| Crystal | Symmetry | Theory | Remark | Formation energy [eV per atom] |
|---|---|---|---|---|
| tetragonal Mo₃Co₄Ni₅ | P4/mmm | LAK | doubtful: it includes the strain energy of another functional's geometry | 0.36 |